First-principles data

NaTi2N3 (P-3m1) was studied in r2SCAN, where its cell volume (Z = 1) equals 63.54 Å³. Within r2SCAN+D4, CH₂I₂ (Fmm2) is found to have a cell volume (20 atoms) of 450.2 Å³. Within r2SCAN, Sc6Fe14Co8Al (Fm-3m) is found to have a cell volume (Z = 4) of 1602 Å³ and a volume per atom of 13.81 Å³. Within PBEsol, Ga4Al4N3As5 (Pm) is found to have a cell volume of 280.3 Å³ and a number of formula units Z of 1. Within r2SCAN, CeZr₃NbN₅ (R3m) is found to have a cell volume (hexagonal axes, 30 atoms) of 371.4 Å³ and a volume per atom of 12.38 Å³. Within PBEsol, RhPt (P4/nmm) is found to have a cell volume of 57.09 Å³ and a number of atoms in the cell of 4. Within r2SCANh, melilite-type Ca₂MgGe₂O₇ is found to have a cell volume of 326.2 Å³, a number of atoms in the cell of 24 and a volume per atom of 13.59 Å³. Hf₅CPN₃ (Cm) was studied in r2SCAN, where its cell volume equals 258.7 Å³ and its number of formula units Z equals 2. MoNi₆Al (P4/mmm) was studied in PBEsol, where its cell volume (Z = 1) equals 89.50 Å³ and its volume per atom equals 11.19 Å³. Within PW91, NbTiN₂ (P3̄m1) is found to have a cell volume (4 atoms) of 41.71 Å³ and a volume per atom of 10.43 Å³. Within SevenNet-0 (machine-learned potential), ScCuMn2S4 (P4/mmm) (remark: doubtful: it relaxed to a cell whose proportions differ from the given one's by over 8%) is found to have a cell volume (Z = 1) of 130.9 Å³. Within MACE-MPA-0 (machine-learned potential), W₅Nb (Cmmm) is found to have a cell volume (Z = 2) of 196.2 Å³.